We ran r2SCAN on Lu₄Ru₇Ge₆ [Im3̄m] and found that its magnetic moment is 0.00 μB/formula unit.
We ran r2SCAN+U+rVV10 on NaTl2TiCl6 [P-1] and found that its magnetic moment is 0.00 μB per formula unit.